Simulation summary

Within r²SCAN, Zn<sub>4</sub>CuPtLa<sub>2</sub> (Amm2) is found to have a calculated E<sub>gap</sub> of 0.0 eV.
Within r²SCAN+U, Cr<sub>2</sub>Sr<sub>3</sub>O<sub>8</sub> (R-3m) is found to have a calculated minimum direct band gap of 0.56 eV.
Within r²SCAN, Sc2HfN (Immm) (+2.4% biaxial strain in the (001) plane, other dimensions held) is found to have a min. optical phonon freq. at Γ (imag. as negative) of 148.0 cm^-1.
A neutral barium vacancy in In<sub>2</sub>Zn<sub>3</sub>Ba<sub>2</sub> (C2/m) (relative to the pure elements, supercell of 28 atoms) was studied in PBEsol, where its E<sub>f</sub> equals 2.6 eV.